Compound & Symmetry & Case & Functional & Remark & Result \\
\hline
Co$_3$Ni & P6$_3$/mmc, hexagonal & - & PBEsol+SOC & - & density of states within about 0.2 eV of the Fermi level 0.688 states/eV per atom; largest spin moment on one atom 1.612 μB; largest orbital moment on one atom, in size 0.066 μB \\
ScTi4Rh5 & P4/mmm & (110) surface, 8.4 Å film & HSE06 & - & density of states within about 0.2 eV of the Fermi level 0.406 states/eV per atom \\
Ti$_2$N & P$\bar{3}$m1, trigonal & at the lattice parameters of Hf$_2$N & HSE06 & doubtful: a control may not isolate what it is meant to, or may not be quite as described & density of states within about 0.2 eV of the Fermi level 0.558 states/eV per atom \\
Cr3Co & Pm-3n & - & PBEsol+SOC & - & density of states within about 0.2 eV of the Fermi level 1.454 states/eV per atom; largest spin moment on one atom 0.677 μB; largest orbital moment on one atom, in size 0.035 μB \\
epsilon-Ag$_3$Sn & - & uniaxial [010] strain of -0.75% & HSE06 & doubtful & density of states within about 0.2 eV of the Fermi level 0.215 states/eV per atom \\
Au$_2$InSn & P4/mmm, tetragonal & - & r2SCAN & - & density of states within about 0.2 eV of the Fermi level 0.391 states/eV per atom; elastic constant C11 86.81 GPa; elastic constant C12 75.08 GPa; elastic constant C13 75.28 GPa; elastic constant C33 87.92 GPa; elastic constant C44 -10.91 GPa \\
ordered YTa$_{0.5}$Nb$_{0.5}$Sn & P$\bar{4}$m2, tetragonal & +4.5% [110]/[001] shear strain & PBEsol & - & density of states within about 0.2 eV of the Fermi level 1.043 states/eV per atom; energy relative to the unstrained cell 7.403 meV/atom; shear stress 2.277 GPa \\
CaInGe & P3m1, trigonal & at the lattice parameters of BaInGe & WC & - & density of states within about 0.2 eV of the Fermi level 0.528 states/eV per atom; mean Fermi velocity 5.089 10⁵ m/s \\
CoNiPt$_2$ & P$\bar{6}$m2, hexagonal & - & SOGGA & - & density of states within about 0.2 eV of the Fermi level 1.251 states/eV per atom; spin polarisation near the Fermi level -68.80 %; largest spin moment on one atom 1.917 μB \\
CsCl-type NiAl & - & +1.5% [110]/[001] shear strain & HSE06 & - & density of states within about 0.2 eV of the Fermi level 0.300 states/eV per atom; mean Fermi velocity 9.620 10⁵ m/s; energy relative to the unstrained cell 1.013 meV/atom; shear stress 1.832 GPa \\
LaAu2Zn2 & I4/mmm & +1% uniaxial strain along [001] & HSE06 & - & density of states within about 0.2 eV of the Fermi level 0.487 states/eV per atom \\
Ru$_2$CoNiAl$_4$ & I4/mmm, tetragonal & (100) face, 6.2 Å slab & PBEsol & - & density of states within about 0.2 eV of the Fermi level 0.843 states/eV per atom \\